First-principles data

Formula	Symmetry	Functional	Energy by which the lowest direct gap exceeds the band gap with the DD-r2SCANH functional [eV]
Al2 B2 O9 Sr3	P-3m1	DD-r2SCANH with spin-orbit coupling	0.07
Ba1 Bi2 O6	P-31m	DD-r2SCANH with spin-orbit coupling	0.02